Simulation summary

crystal	symmetry	functional	result
Tl4CaBr6	C2/m	r2SCAN+rVV10	cell volume V (22 atoms) 804.5 Å³; volume per atom 36.57 Å³
monoclinic Mg2ZnAl6	C2/m, No. 12	optPBE-vdW	cell volume V 339.4 Å³; number of atoms in the cell 18
Ca2Al2S5	Ima2	DFT (PBEsol)	cell volume V (36 atoms) 745.5 Å³
BaSc2TiO6	R32	MACE-MPA-0+D3(BJ) (machine-learned potential)	cell volume V (hexagonal axes) 398.4 Å³; number of atoms in the cell 30
tetragonal TiNiCu	I4mm, No. 107	r2SCAN+rVV10	cell volume V (Z = 2) 75.00 Å³; volume per atom 12.50 Å³
dehydroxylated pyrophyllite (Al2Si4O11)	-	r2SCAN+D3(BJ)	cell volume V (17 atoms) 216.9 Å³; volume per atom 12.76 Å³
orthorhombic Ga3AlSb2As2	Fmm2, No. 42	TM	cell volume V 815.0 Å³; number of atoms in the cell 32
Y3AsTe2	C2/m	r2SCAN+rVV10	cell volume V 659.5 Å³; number of formula units Z 4; volume per atom 27.48 Å³
trigonal Ge5SnS4Se2	P-3m1, No. 164	HSE06 hybrid DFT	cell volume V (12 atoms) 253.6 Å³
tetragonal Ti3Ir2Pt	P4/mmm, No. 123	AM05	cell volume V 88.16 Å³; number of formula units Z 1
CaSn2O3	P4/nmm	rev-vdW-DF2	cell volume V (12 atoms) 202.9 Å³
Ti5NbTa2C6	Amm2	r2SCAN meta-GGA	cell volume V (28 atoms) 329.3 Å³
tetragonal Ca3V2N5	I4/mmm, No. 139	r2SCAN meta-GGA	cell volume V (20 atoms) 269.4 Å³
hexagonal IrNi5	P-62m, No. 189	DFT-LDA	cell volume V (Z = 1) 64.72 Å³
orthorhombic LaPdGa2	Cmcm, No. 63	PET-MAD-S 1.6 (machine-learned potential)	cell volume V (16 atoms) 342.0 Å³
monoclinic Cd2Ge2PAs3	C2, No. 5	rSCAN	cell volume V 393.3 Å³; number of atoms in the cell 16
orthorhombic YScSe3	Imm2, No. 44	r2SCAN+rVV10	cell volume V (10 atoms) 265.1 Å³
tetragonal AgCuAl2S4	I-4, No. 82	r2SCAN meta-GGA	cell volume V (Z = 2) 315.8 Å³
hexagonal TaReS2Te2	P-6m2, No. 187	PBE+D3(BJ)	cell volume V 126.4 Å³; number of atoms in the cell 6; volume per atom 21.07 Å³
orthorhombic tin carbide (SnC)	Pnnm, No. 58	revPBE+D3(BJ)	cell volume V (Z = 4) 130.8 Å³
orthorhombic nickel digermanide (NiGe2)	Pnnm, No. 58	r2SCAN meta-GGA	cell volume V 91.91 Å³; number of atoms in the cell 6
cubic SrNd2O4	Fd-3m, No. 227	r2SCAN meta-GGA	cell volume V (56 atoms) 1046 Å³
tetragonal K2MoOF5	I4mm, No. 107	WC	cell volume V (18 atoms) 288.6 Å³; volume per atom 16.03 Å³
cubic IrPd3	Pm-3m, No. 221	DFT (PBE)	cell volume V (Z = 1) 60.14 Å³; volume per atom 15.04 Å³